With r2SCAN, we obtain for SrCaSnSi2 (space group Pnma) a cell volume of 503.8 Å³ and a number of formula units Z of 4.
Calculations on BeB2C4 (space group Cm) with r2SCAN yield a unit cell volume (14 atoms) of 113.7 Å³ and a volume per atom of 8.120 Å³.
With SevenNet-l3i5 (machine-learned potential), we obtain for NiPt2CoGe4 (space group #6) a volume of the conventional unit cell (Z = 1) of 120.6 Å³.
Calculations on MgSrPF (space group #129) with r2SCAN yield a unit cell volume (8 atoms) of 158.5 Å³.
Calculations on NaClF2 (space group #166) with PET-MAD-S 1.6+D3(BJ) (machine-learned potential) yield a unit-cell volume (hexagonal axes) of 199.0 Å³ and a number of formula units Z of 3.
Calculations on AlGa3Sb4 (space group #6) with LDA yield a unit cell volume of 223.3 Å³, a number of formula units Z of 1 and a volume per atom of 27.91 Å³.
With r2SCAN, we obtain for Zr2HfBa3O9 (space group #123) a unit cell volume of 221.6 Å³ and a number of atoms in the cell of 15.
With r2SCAN+rVV10, we obtain for orthorhombic copper diselenide a volume of the conventional unit cell of 115.4 Å³ and a number of formula units Z of 2.
With PBE+D3, we obtain for CuNa3I4 (space group #215) a volume of the conventional unit cell of 309.0 Å³ and a number of atoms in the cell of 8.
With TM, we obtain for FeSi2 (iron disilicide) (space group #191) a conventional cell volume (3 atoms) of 37.69 Å³.
With PBE, we obtain for TaBeBC (space group P-3m1) a unit cell volume of 70.56 Å³, a number of atoms in the cell of 8 and a volume per atom of 8.820 Å³.
With PBEsol, we obtain for W2AlAgO8 (space group #13) a unit cell volume (Z = 2) of 273.3 Å³ and a volume per atom of 11.39 Å³.
With r2SCAN+rVV10, we obtain for Al2Cs3Sb3 (space group #11) a cell volume V of 597.1 Å³ and a number of atoms in the cell of 16.
Calculations on NaLiS2 (space group P-6m2) with SevenNet-l3i5 (machine-learned potential) yield a volume of the unit cell (4 atoms) of 82.69 Å³.
With SevenNet-l3i5 (machine-learned potential), we obtain for SrNa2SiO4 (space group #121) a cell volume of 216.5 Å³, a number of atoms in the cell of 16 and a volume per atom of 13.53 Å³.
With r2SCAN, we obtain for Zn6Nb (space group #225) a unit-cell volume (Z = 4) of 471.5 Å³.